DFT-r2SCAN predicts that PtZnIn (F-43m) (remark: doubtful: two programs disagree under PBEsol) has a λ_e-ph of 0.447.
DFT-r2SCAN predicts that AlZnMoTi (Pmmm, no. 47) (on the lattice of TiMoAuAl) has a λ_e-ph of 0.336 and a conduction-electron mean free path at room temperature of 8.010 nm.
DFT-r2SCAN predicts that PtPdGeSi (Pmc21, no. 26) (on the lattice of CoPtGeSi) has a λ_e-ph of 0.297 and a conduction-electron mean free path at room temperature of 11.41 nm.